## ScTi3Mn8 (R3m)
DFT-PBEsol results
G-modulus: 55 GPa
E: 153 GPa